Simulation summary

r2SCAN meta-GGA run on BeAl₂SiN₄ (space group Pc, #7) finished: volume of the conventional unit cell (Z = 2) = 149.6 Å³
PET-OMAD-S (machine-learned potential) run on ZnSnN₂ (space group R3m, #160) finished: unit-cell volume (hexagonal axes, Z = 3) = 162.1 Å³, volume per atom = 13.51 Å³
optB88-vdW run on SrCu2S2 (space group I4/mmm) finished: unit cell volume = 182.3 Å³, number of atoms in the cell = 10
r2SCAN meta-GGA run on PtCu₃Be₄ (space group I4/mmm, #139) finished: conventional cell volume (16 atoms) = 161.6 Å³, volume per atom = 10.10 Å³
PET-OMat-S (machine-learned potential) run on Sc₄Co₃Cu (space group P4/mmm, #123) finished: unit cell volume = 125.8 Å³, number of atoms in the cell = 8
DFT (PBE) run on Tm2Co3Al9 (space group Cmcm) finished: cell volume = 871.9 Å³, number of formula units Z = 4
MS2 run on Si₂GeC (space group P4̄m2, #115) finished: cell volume = 59.66 Å³, number of atoms in the cell = 4
r²SCAN+rVV10 run on Cs₂SnI₆ (space group Fm3̄m, #225) finished: cell volume V = 1566 Å³, number of atoms in the cell = 36, volume per atom = 43.51 Å³
HSE06 hybrid DFT run on Zr3Ni (space group P4/mmm) finished: volume of the unit cell (4 atoms) = 78.05 Å³
r2SCAN meta-GGA run on Sr₂CrNbO₆ (space group Fm3̄m, #225) finished: unit cell volume (40 atoms) = 489.6 Å³, volume per atom = 12.24 Å³
r²SCAN0+SOC run on CsMgN₃O₆ (space group R3, #146) finished: conventional cell volume (hexagonal axes) = 443.4 Å³, number of formula units Z = 3
r2SCAN meta-GGA run on Cs4NiPtAs4 (space group Pnnm) finished: cell volume V (Z = 2) = 667.0 Å³, volume per atom = 33.35 Å³
MACE-MPA-0 (machine-learned potential) run on SrLa₂Nb₂O₉ (space group I4/mmm, #139) finished: cell volume V = 406.9 Å³, number of atoms in the cell = 28
LAK run on NiCu₂Al (space group R3̄m, #166) finished: volume of the unit cell (hexagonal axes, Z = 3) = 150.6 Å³
r2SCAN meta-GGA run on Zr₅Zn₄ (space group P6₃/mcm, #193) finished: unit cell volume (Z = 2) = 344.5 Å³
r2SCAN meta-GGA run on Rb₂InBiCl₆ (space group Fm3̄m, #225) finished: unit-cell volume = 1426 Å³, number of atoms in the cell = 40
r²SCAN+rVV10 run on Cs₃Co(NO₂)₆ (space group Fm3̄, #202) finished: unit cell volume = 1347 Å³, number of atoms in the cell = 88
DFT (PBEsol) run on Ti₅SeS₃ (space group Cm, #8) finished: unit cell volume = 292.6 Å³, number of formula units Z = 2
DFT (PBE) run on Mn₃Ti₂Si₃ (space group Ima2, #46) finished: conventional cell volume = 418.2 Å³, number of atoms in the cell = 32
r²SCAN+rVV10 run on RbTbIn₂I₆ (space group R3, #146) finished: unit cell volume (hexagonal axes, Z = 3) = 1376 Å³
rVV10 run on TiSnS₃Se (space group P3m1, #156) finished: cell volume V = 136.0 Å³, number of atoms in the cell = 6, volume per atom = 22.66 Å³
DFT (PBEsol) run on Sr₈Mg (space group I4/mmm, #139) finished: unit cell volume = 859.1 Å³, number of formula units Z = 2, volume per atom = 47.73 Å³
DFT-LDA run on WC (space group R3m) finished: cell volume V (hexagonal axes) = 120.9 Å³, number of atoms in the cell = 12, volume per atom = 10.07 Å³
HSE06 hybrid DFT run on K₂O₂ (space group Cmce, #64) finished: unit-cell volume (Z = 4) = 303.0 Å³